| compound | symmetry | theory | result |
|---|---|---|---|
| trigonal Ge3S5Te | P3m1, No. 156 | rev-vdW-DF2 | cell volume (Z = 1) 188.3 Å³; volume per atom 20.93 Å³ |
| tetragonal BaPdAuSn2 | P4/nmm, No. 129 | r²SCAN | cell volume (Z = 2) 253.1 Å³ |
| tetragonal La2Zn2PSbO2 | P4mm, No. 99 | r²SCAN | cell volume 158.1 Å³; number of formula units Z 1 |
| Sr2ZrTiO6 | Amm2 | SevenNet-l3i5+D3(BJ) (machine-learned potential) | cell volume (20 atoms) 270.6 Å³ |
| Zr3Al3C5 | P63/mmc | GGA-PBE | cell volume (22 atoms) 270.1 Å³; volume per atom 12.28 Å³ |
| monoclinic C12H13N3O4 | Cc, No. 9 | r2SCAN+rVV10 | cell volume (Z = 4) 1183 Å³ |
| Pb2IBr2Cl | Pmc21 | r2SCAN+rVV10 | cell volume 369.2 Å³; number of formula units Z 2; volume per atom 30.77 Å³ |
| orthorhombic LaPtGe3 | Fmm2, No. 42 | SevenNet-l3i5 (machine-learned potential) | cell volume 414.2 Å³; number of formula units Z 4 |
| trigonal LuTeVO6 | P-31c, No. 163 | PBE+U | cell volume 226.4 Å³; number of formula units Z 2; volume per atom 12.58 Å³ |
| monoclinic Sr4GeSeI2 | P2/m, No. 10 | r²SCAN | cell volume 294.2 Å³; number of atoms in the cell 8 |
| rhombohedral MgPb2Sn2Se5 | R3m, No. 160 | GGA-PBEsol | cell volume (hexagonal axes) 781.4 Å³; number of atoms in the cell 30 |
| hexagonal BaPdTe | P-6m2, No. 187 | rev-vdW-DF2 | cell volume (Z = 1) 90.02 Å³; volume per atom 30.01 Å³ |
| tetragonal ZrAgGe | I4/mmm, No. 139 | GGA-PBEsol | cell volume 215.1 Å³; number of formula units Z 4 |
| cubic TaPtCu4 | F-43m, No. 216 | r²SCAN | cell volume 306.2 Å³; number of atoms in the cell 24; volume per atom 12.76 Å³ |
| monoclinic ZrTa2Ge3 | P21/c, No. 14 | r²SCAN | cell volume 1265 Å³; number of atoms in the cell 72 |
| tetragonal Ni2Pt3 | I4/mmm, No. 139 | r²SCAN | cell volume (10 atoms) 135.7 Å³; volume per atom 13.57 Å³ |
| tetragonal Sr3Sc2O5Se | P4/mmm, No. 123 | r2SCAN+D3(BJ)-ATM | cell volume 180.7 Å³; number of formula units Z 1 |
| triclinic BaZnGeO4 | P1, No. 1 | r²SCAN | cell volume (14 atoms) 220.5 Å³ |
| LaMn2GeC | Cmcm | r²SCAN | cell volume (Z = 4) 337.4 Å³ |
| ZrTiN | Pmn21 | GGA-PBE | cell volume (6 atoms) 85.94 Å³ |
| orthorhombic Hf2TiMoSi4 | Pmm2, No. 25 | GGA-PBEsol | cell volume (Z = 1) 125.7 Å³ |
| tetragonal ordered In0.75Ga0.25P | I422, No. 97 | GGA-PBEsol | cell volume (16 atoms) 309.6 Å³ |
| tetragonal ordered MgS0.5Te0.5 | I-42d, No. 122 | r²SCAN | cell volume (16 atoms) 442.9 Å³; volume per atom 27.68 Å³ |
| orthorhombic Sn5Si3 | Amm2, No. 38 | HSE | cell volume 462.0 Å³; number of formula units Z 2; volume per atom 28.87 Å³ |
| monoclinic CaY6ThC10 | P2/m, No. 10 | r²SCAN | cell volume (Z = 2) 591.5 Å³ |
| monoclinic Fe4Ni3PdB8 | Cm, No. 8 | GGA-PBE | cell volume 263.5 Å³; number of formula units Z 2 |
| Ag3Zn3Ga2 | Amm2 | GGA-PBEsol | cell volume 248.5 Å³; number of formula units Z 2 |
| MoRh | P4/mmm | GGA-PBEsol | cell volume (2 atoms) 28.51 Å³ |
| tetragonal AcTe2 | P4/nmm, No. 129 | GGA-PBE | cell volume (6 atoms) 209.2 Å³ |
| hexagonal ScTiIr | P-62m, No. 189 | GGA-PBEsol | cell volume 158.7 Å³; number of atoms in the cell 9 |
| hexagonal AuIn | P63/mmc, No. 194 | PET-OMat-S (machine-learned potential) | cell volume (4 atoms) 94.24 Å³; volume per atom 23.56 Å³ |
| trigonal BaWPO6 | P312, No. 149 | vdW-DF-cx | cell volume 124.7 Å³; number of atoms in the cell 9; volume per atom 13.86 Å³ |